{"compound": "SrSnS3", "space_group": "Cmcm", "method": "DFT-r2SCAN", "mean onsite force constant of the strontium atoms [N/m]": 79, "mean onsite force constant of the tin atoms [N/m]": 150, "mean onsite force constant of the sulfur atoms [N/m]": 101}
{"compound": "TiTaAu", "space_group": "P4/nmm", "method": "DFT-r2SCAN", "real part of the dielectric constant at a wavelength of 633 nm": 8.2, "ε_2 at 633 nm": 28}